crystal, symmetry, system, functional, result
quartz (silicon dioxide), #154, Cu_{i}–C_{O} complex, DFT-HSE06, net spin magnetic moment ms at defect charge +2 1 Bohr magnetons; net spin magnetic moment ms at defect charge 0 1 Bohr magnetons; net spin magnetic moment ms at defect charge -1 0 Bohr magnetons
HfSiO4, I41/amd, interstitial H next to interstitial H, DFT-HSE06, net spin magnetic moment ms at defect charge +2 0 Bohr magnetons; net spin magnetic moment ms at defect charge 0 0 Bohr magnetons; net spin magnetic moment ms at defect charge -2 0 Bohr magnetons